Calculated properties

the Al-ended V2AlC(0001)–TiAl(101) interface was studied in r2SCAN+rVV10, where its work of separation equals 3.11 J/m², its work of adhesion (at most twice the metal's surface energy) equals 3.11 J/m², its contact angle equals 58.6 degrees and its spacing equals 2.35 Å.
the Ta2Si(101)–Zr(0001) interface was studied in r2SCAN+rVV10 (remark: this method failed its lab check), where its work of separation equals 4.16 J/m², its work of adhesion (at most twice the metal's surface energy) equals 3.90 J/m² and its contact angle equals 0 degrees.
Within r2SCAN+rVV10, P-3m1 MgI2(01-11) on P4/nmm NdOCl(001) is found to have a work of separation of 0.319 J/m², a shortest distance across of 2.59 Å and an interface dipole of 0.155 eV.
Within r2SCAN+rVV10, MgB2(0001) (P6/mmm) on top of ZrTe5(010) (Cmcm) is found to have a work of separation of 0.81 J/m², a shortest distance across of 2.71 Å and a contact potential of -0.10 eV.
CaAg(001) (Cmcm) on top of Sb2Te(0001) (P-3m1) was studied in r2SCAN+rVV10, where its work of separation equals 1.62 J/m², its shortest distance across equals 2.76 Å and its contact potential equals -1.23 eV.
Within r2SCAN+rVV10, CdSe(110) (F-43m) on top of CsAuCl3(112) (I4/mmm) is found to have a work of separation of 0.368 J/m², a shortest distance across of 2.74 Å and an interface dipole of 0.237 eV.
P63mc PbI2(0001) [4H polytype] on P-421m BaTe3(101) was studied in r2SCAN+rVV10, where its work of separation equals 0.256 J/m², its shortest distance across equals 3.24 Å and its interface dipole equals 0.496 eV.
Within r2SCAN+rVV10, ZrB2(11-20) (P6/mmm) on top of HfO2(001) (P4_2/nmc) (remark: this method failed a lab check: work of separation) is found to have a work of separation of 2.25 J/m².
Cr2AlC(10-10) (P6_3/mmc) on top of GeTe(100) (Fm-3m) was studied in r2SCAN+rVV10 (remark: this method failed a lab check: work of separation), where its work of separation equals 0.93 J/m².
Within r2SCAN+rVV10, Be(0001) on LaOCl(001) (matlockite structure) (remark: this method failed a lab check: a work of adhesion's change between two substrates) is found to have a work of separation of 0.230 J/m², a work of adhesion (at most twice the metal's surface energy) of 0.230 J/m² and a contact angle of 152 degrees.
P63/mmc MoTe2(0001) on P-4m2 CdZnTe2(112) [zincblende (110)] was studied in r2SCAN+rVV10, where its work of separation equals 0.22 J/m², its shortest distance across equals 3.81 Å and its interface dipole equals -0.02 eV.
the Sc2O3(110)–Ag(111) interface was studied in r2SCAN+rVV10 (remark: this method failed a lab check: a work of adhesion's change between two substrates), where its work of separation equals 0.830 J/m², its work of adhesion (at most twice the metal's surface energy) equals 0.830 J/m² and its contact angle equals 109 degrees.